{"compound": "monoclinic Rb₄H₂O₂BrCl", "space_group": "Pm, no. 6", "method": "LDA", "mean electron mass [electron masses]": 0.38}
{"compound": "trigonal Hg₄CdS₅", "space_group": "P3m1, no. 156", "method": "HSE06 with spin–orbit coupling", "mean electron mass [electron masses]": 0.09}
{"compound": "monoclinic C₁₇H₁₂N₂O₃", "space_group": "Cc, no. 9", "method": "r2SCAN+rVV10", "mean electron mass [electron masses]": 1.70}
{"compound": "monoclinic WMo₂STe₅", "space_group": "Cm, no. 8", "method": "r2SCAN+rVV10", "mean electron mass [electron masses]": 0.61}
{"compound": "monoclinic NaHgTe", "space_group": "C2/m, no. 12", "method": "PBEsol", "mean electron mass [electron masses]": 0.26}
{"compound": "tetragonal In₂PuO₆", "space_group": "P4₂/mnm, no. 136", "method": "r²SCAN", "mean electron mass [electron masses]": 5.00}
{"compound": "triclinic C₁₅H₁₃ClN₄O", "space_group": "P1̄, no. 2", "method": "r2SCAN+rVV10", "mean electron mass [electron masses]": 46.00}
{"compound": "trigonal SrPuIrO₆", "space_group": "P3̄1c, no. 163", "method": "r²SCAN", "mean electron mass [electron masses]": 5.30}
{"compound": "trigonal LaHfBiO₆", "space_group": "P312, no. 149", "method": "r²SCAN", "mean electron mass [electron masses]": 0.61}
{"compound": "trigonal EuAlTeO₆", "space_group": "P312, no. 149", "method": "r²SCAN", "mean electron mass [electron masses]": 12.00}
{"compound": "Tl3La2YS6", "space_group": "C2/m", "method": "r2SCAN+rVV10", "mean electron mass [electron masses]": 1.20}
{"compound": "NaPmBr4", "space_group": "P2/m", "method": "r2SCAN+rVV10", "mean electron mass [electron masses]": 1.20}
{"compound": "CsGaHP3O10", "space_group": "P2/c", "method": "r²SCAN", "mean electron mass [electron masses]": 0.52}
{"compound": "C4H8Cl2O2Sn", "space_group": "P21/c", "method": "r2SCAN+rVV10", "mean electron mass [electron masses]": 1.30}
{"compound": "monoclinic Rb₃PmTb₂Se₆", "space_group": "C2/m, no. 12", "method": "r2SCAN+rVV10", "mean electron mass [electron masses]": 0.52}
{"compound": "monoclinic SrTa₂SO₅", "space_group": "Cm, no. 8", "method": "r²SCAN", "remark": "doubtful", "mean electron mass [electron masses]": 1.99}
{"compound": "triclinic C₁₈H₁₅Cl₃PSb", "space_group": "P1̄, no. 2", "method": "r2SCAN+rVV10", "mean electron mass [electron masses]": 4.50}
{"compound": "tetragonal BaAg₄Br₆", "space_group": "I4̄2m, no. 121", "method": "r2SCAN+rVV10", "mean electron mass [electron masses]": 0.36}
{"compound": "tetragonal MgC₂ (magnesium acetylide)", "space_group": "P4₂/mnm, no. 136", "system": "(100) biaxial strain, ε = +3%", "method": "HSE06", "mean electron mass [electron masses]": 0.43}
{"compound": "La2H2Te2SeS", "space_group": "Pm", "method": "HSE06", "remark": "doubtful", "mean electron mass [electron masses]": 1.17}
{"compound": "orthorhombic BaSmAgS₃", "space_group": "Cmcm, no. 63", "method": "r2SCAN+rVV10", "mean electron mass [electron masses]": 0.70}
{"compound": "Ge6H22N2O6P2", "space_group": "P21/c", "method": "vdW-DF-C09", "mean electron mass [electron masses]": 0.94}
{"compound": "triclinic C₂₄H₃₀S₂Se₄", "space_group": "P1̄, no. 2", "method": "r2SCAN+rVV10", "mean electron mass [electron masses]": 34.00}
{"compound": "Li2C5O5·2H2O", "space_group": "C2/c", "method": "r2SCAN+rVV10", "mean electron mass [electron masses]": 8.90}
{"compound": "rhombohedral Li₃VS₃Se", "space_group": "R3m, no. 160", "method": "r2SCAN+SOC", "mean electron mass [electron masses]": 2.22}
{"compound": "cubic SrCaMnWO₆", "space_group": "F4̄3m, no. 216", "method": "r2SCAN+U", "mean electron mass [electron masses]": 2.20}
{"compound": "orthorhombic CoPa₂SnO₈", "space_group": "Cmmm, no. 65", "method": "r2SCAN+U", "mean electron mass [electron masses]": 11.00}
{"compound": "Nb3Br8", "space_group": "R-3m", "method": "r2SCAN+rVV10", "mean electron mass [electron masses]": 7.20}
{"compound": "rhombohedral Rh₂Ge₃Te₃", "space_group": "R3̄, no. 148", "method": "r2SCAN+rVV10, without spin-orbit coupling, over all directions", "mean electron mass [electron masses]": 1.02}
{"compound": "tetragonal sodium aluminium hydride", "method": "r²SCAN", "mean electron mass [electron masses]": 0.61}
{"compound": "triclinic C₁₀H₁₀F₂S₂", "space_group": "P1̄, no. 2", "method": "r2SCAN+rVV10", "mean electron mass [electron masses]": 5.60}
{"compound": "orthorhombic Pb₃CdSSe₃", "space_group": "Imm2, no. 44", "system": "+1% [100] uniaxial strain", "method": "HSE06", "mean electron mass [electron masses]": 0.18}